Calculated properties

trigonal HfSnTe₆Zr (P3m1, No. 156)
functional: rev-vdW-DF2
cell volume (9 atoms): 278.5 Å³
volume per atom: 30.95 Å³

Li3CaF5 (Cmcm)
functional: r²SCAN
cell volume (Z = 4): 359.6 Å³